Computed values

La4Ni3Ir (Pmm2) | r2SCAN | elastic stiffness C11: 98.1 GPa | elastic stiffness C12: 57.0 GPa | elastic stiffness C13: 46.6 GPa | elastic stiffness C22: 84.0 GPa | elastic stiffness C23: 63.6 GPa | elastic stiffness C33: 67.7 GPa
HfTi$_{4}$Bi (C2/m) | r2SCAN | elastic stiffness C11: 161 GPa | elastic stiffness C12: 88.1 GPa | elastic stiffness C13: 47.8 GPa | elastic stiffness C22: 148 GPa | elastic stiffness C23: 87.2 GPa | elastic stiffness C33: 173 GPa